Computed values

| Compound | Space group | Theory | Result | expt. |
|---|---|---|---|---|
| rhombohedral ZnTiO₃ (0001)/cubic BN (111)B interface | - | r²SCAN+rVV10 | separation work 2.26 J m⁻²; shortest film–substrate distance 1.36 Å; interface dipole potential -1.78 eV | - |
| tin dioxide | P2₁/c, monoclinic | HSE06 hybrid DFT | computed lowest direct bandgap 2.751 eV | SnO2 (P42/mnm): band gap = 3.6 eV (n-type) |